First-principles data

Cl9ScSn3 (space group R-3) by r2SCAN+rVV10 -> volume 28 Å³/atom
NaGaTeO5 (space group P-1) by r²SCAN -> volume 13 Å³/atom
S3Tl2Zr (space group P21/m) by r2SCAN+rVV10 -> density 6.53 g/cm³, energy above competing phases -19 meV/atom, cohesive energy 4.50 eV/atom
NNaSr3 (space group P63/mmc) by r2SCAN+rVV10 -> formation energy -0.4 eV/atom
Sb2Se3 (space group Pnma), 2D form, 2 layers by PBE+D3(BJ) -> cleavage energy 0.6 J/m2
O6RaSr2W (space group R3m) by r²SCAN -> density 7.04 g/cm³, energy above competing phases 71 meV/atom, cohesive energy 5.90 eV/atom
Ag2Cs3LiTe3 (space group Amm2) by r2SCAN+rVV10 -> static dielectric constant 8
LiPt7 (space group Fm-3m) by GFN1-xTB (tight binding) -> shear modulus (Hill average) 27.73 GPa, Young's modulus (Hill average) 79.06 GPa, elastic constant C11 219.3 GPa, elastic constant C12 156.0 GPa, elastic constant C44 25.39 GPa, Poisson's ratio (Hill average) 0.426
AuIn2 (space group Fm-3m) by PBEsol -> electron-phonon coupling constant λ 0.391, electrons' mean free path at 300 K 15.31 nm
AsCs2F5 (space group Cmcm) by r²SCAN -> density 4.44 g/cm³, energy above competing phases -41 meV/atom, cohesive energy 3.77 eV/atom
Mg4O8SiTi (space group Pmn21) by r2SCANh -> theoretical least direct gap 6.24 eV, density 3.35 g/cm³, energy above competing phases 45 meV/atom
zinc-blende ZnS (space group F-43m) by HSE06 -> net magnetic moment 0.0 μB/atom
F4K2OTi (space group P4mm) by r2SCAN+rVV10 -> lowest optical vibration at Γ 86 cm⁻¹, highest vibration at Γ, with the longitudinal shift 851 cm⁻¹
O5TeW (space group P21) by HSE06 -> theoretical band gap 3.4 eV
brucite H2MgO2, -0.5% uniaxial strain along [11-20] by HSE06 -> theoretical band gap 6.4 eV
Co2TiZr (space group Fm-3m) by r²SCAN -> density 7.12 g/cm³, energy above competing phases 40 meV/atom, cohesive energy 5.28 eV/atom, states at Fermi level 0.54 per eV per atom
GaP, doped with 10^17.5 cm⁻³ Mg, grown at 1000 °C with anion share 0.7 and 10^−2 bar of hydrogen by VASP (PBEsol with hybrid band edges) -> log10 of the holes per cm³ 17.45, acceptor level 0.0392 eV, supersaturation -0.462 eV
BaO2Sr (space group P-6m2) by r²SCAN -> net magnetic moment 0.0 μB/atom
Ba2N15Rb (space group P2/c) by r²SCAN -> density 3.28 g/cm³, energy above competing phases 46 meV/atom, cohesive energy 4.48 eV/atom
Cs2Nb3Re3Se6 (space group P-6) by r2SCAN+rVV10 -> density 7.27 g/cm³, cohesive energy 5.28 eV/atom
I2IrTh2 (space group R-3m) by r2SCAN+rVV10 -> net magnetic moment 0.0 μB/atom
As (space group P3m1) by r2SCAN+rVV10 -> theoretical band gap 0.0 eV; vs lab value: As (grey amorphous): band gap = 1.2 eV (300 K)
CuO2Sn (space group P4mm), 2D form, 3 layers by PBE+D3(BJ) -> cleavage energy 0.4 J/m2
Cu(OH)F (space group P21/c) by HSE06 -> theoretical least direct gap 4.29 eV